1. InS [Pnnm, #58]: GGA-PBEsol volume of the conventional unit cell 184.8 Å³, number of atoms in the cell 8
2. MoN4Nb3 [P-6m2, #187]: PET-OMat-S (machine-learned potential) conventional cell volume (Z = 1) 85.62 Å³
3. Nb3Bi [Pm-3n]: PET-MAD-S 1.6 (machine-learned potential) volume of the conventional unit cell (8 atoms) 153.2 Å³, volume per atom 19.15 Å³
4. orthorhombic Ni3Ta: r²SCAN cell volume 95.92 Å³, number of atoms in the cell 8